We ran MACE-MPA-0 (machine-learned potential) on InBPBi in Pmm2 (remark: doubtful: it relaxed to a cell whose proportions differ from the given one's by over 8%) and found that its volume of the unit cell is 93.71 Å³, its number of formula units Z is 1 and its volume per atom is 23.43 Å³.
When ScGaSe2Te in Imm2 is calculated with r2SCAN meta-GGA, the volume of the unit cell (10 atoms) is 262.7 Å³.
We ran PET-OMAD-S (machine-learned potential) on Hg4SSe2Te in P2/m and found that its volume of the unit cell is 186.2 Å³ and its number of formula units Z is 1.
When Ra3Er4O9 in R-3 is calculated with r2SCAN meta-GGA, the volume of the unit cell (hexagonal axes) is 815.0 Å³ and the number of atoms in the cell is 48.
We ran AM05 on ordered In0.75Al0.25As in Pmm2 and found that its volume of the unit cell is 215.2 Å³, its number of atoms in the cell is 8 and its volume per atom is 26.90 Å³.
When InAlP2 in P3m1 is calculated with GGA-PBE, the volume of the unit cell is 94.44 Å³, the number of formula units Z is 1 and the volume per atom is 23.61 Å³.
When ordered PbGe2.5Si2.5 in Pm is calculated with GGA-PBE, the volume of the unit cell (12 atoms) is 301.8 Å³.
When VTi2SiC4 in P3m1 is calculated with TM (remark: doubtful: the cell isn't fully relaxed), the volume of the unit cell (8 atoms) is 95.14 Å³.
When tetragonal potassium hydrogen difluoride is calculated with GGA-PBE, the volume of the unit cell is 229.1 Å³, the number of formula units Z is 4 and the volume per atom is 14.32 Å³.
When HfTiIr in I4mm is calculated with r2SCAN meta-GGA, the volume of the unit cell (6 atoms) is 101.6 Å³.
When Tl5PbSi3 in P21/m is calculated with r2SCAN meta-GGA, the volume of the unit cell is 1944 Å³ and the number of atoms in the cell is 72.
We ran r2SCAN+rVV10 on HfCoNiSi2 in I-4m2 and found that its volume of the unit cell is 132.3 Å³ and its number of atoms in the cell is 10.
When Al5C3N in P6_3mc is calculated with PET-MAD-S 1.6+D3(BJ) (machine-learned potential), the volume of the unit cell (Z = 2) is 201.3 Å³.
When LiMg2Cu3 in Cmmm is calculated with r2SCAN meta-GGA, the volume of the unit cell (12 atoms) is 172.0 Å³.
When BaCaMg in I4mm is calculated with r2SCAN meta-GGA, the volume of the unit cell is 253.7 Å³ and the number of atoms in the cell is 6.
We ran MACE-MPA-0 (machine-learned potential) on AgSbS2 in P4mm and found that its volume of the unit cell is 93.52 Å³ and its number of formula units Z is 1.